{"compound": "PdNiGaAl", "space_group": "P4mm", "method": "SevenNet-l3i5 (machine-learned potential)", "remark": "doubtful: it relaxed to a cell whose proportions differ from the given one's by over 8%", "volume of the conventional unit cell [Å³]": 54.49, "number of formula units Z": 1}
{"compound": "SnMoSe4", "space_group": "P-6m2", "method": "rVV10", "unit-cell volume [Å³]": 143.5, "number of atoms in the cell": 6}
{"compound": "Zr2RuGe2", "space_group": "P4/mbm", "method": "DFT (PBEsol)", "volume of the unit cell (10 atoms) [Å³]": 170.9}
{"compound": "CSi11", "space_group": "P3m1", "method": "MACE-MPA-0 (machine-learned potential)", "unit cell volume [Å³]": 226.6, "number of atoms in the cell": 12}